Simulation summary

## P-3m1 Ta2C(01-11) on P42/mnm ZnF2(101)
r2SCAN+rVV10 results
remark: this method failed a lab check: work of separation
work of separation: 1.55 J/m²

## Nb3N2 (space group Immm)
r2SCAN+rVV10 results
net moment: 0.00 μB per atom

## potassium sodium aluminum antimonide K6Na3AlSb4 (space group #194)
r2SCAN + spin-orbit coupling results
valence spin splitting: 0.00 meV
valence spin splitting coefficient α: 0.00 eV Å
conduction spin splitting: 0.00 meV
conduction spin splitting coefficient α: 0.00 eV Å

## Y6CrSi2S14 (space group #1)
r²SCAN results
gap slope with pressure: -26.9 meV/GPa
calculated gap slope with log volume: 1.91 eV
calculated least direct gap slope with log volume: 1.52 eV
log moment slope with log volume: 0.08
hydrostatic bulk modulus: 70.9 GPa

## barium yttrium silicide BaYSi4 (space group #55)
r²SCAN results
states at the Fermi level: 0.41 per eV per atom

## ordered Ag3In0.2Al0.8 (space group #123)
r²SCAN results
interband ε2 (0.5 eV): 27
interband ε2 (0.75 eV): 27
interband ε2 (1 eV): 7.6
interband ε2 (1.25 eV): 5.5
interband ε2 (1.5 eV): 8.0
interband ε2 (2 eV): 11

## BaPt2Ga2 (space group P21/c)
r²SCAN results
elastic constant (C46): 0.7 GPa

## yttrium tungsten molybdenum oxide YW2MoO8 (space group #13)
r2SCAN+U results
hole mass (at 22° from [10−1]): 6.7 m_e
hole mass (at 20° from [101]): 13 m_e
hole mass (along b): 40 m_e